First-principles data

Formula & Space group & System & Theory & S at carrier concentration 1e+18 cm⁻³ and T = 300 K [uV/K] & S at carrier concentration 1e+19 cm⁻³ and T = 300 K [uV/K] & S at carrier concentration 1e+20 cm⁻³ and T = 300 K [uV/K] & S at carrier concentration 1e+21 cm⁻³ and T = 300 K [uV/K] \\
\hline
Li2NbO3 & C2/m & mobile electrons & HSE06 + SOC & -640 & -443 & -250 & -87 \\
KYS2 & R-3m & holes & HSE06 + SOC & 508 & 316 & 162 & 48 \\